Calculated properties

[r²SCAN+rVV10 with HSE06 band edges] Ag3NbSe2S2 (Cmm2), Pm on Ag's site, site 4c at 0.25 0.25 0.5, in the growth that favours it most (remark: further charges may be stable): formation energy (charge +2, Fermi level at VBM) = 1.74 eV, formation energy (charge +1, Fermi level at VBM) = 2.28 eV, formation energy (charge 0, Fermi level at VBM) = 3.54 eV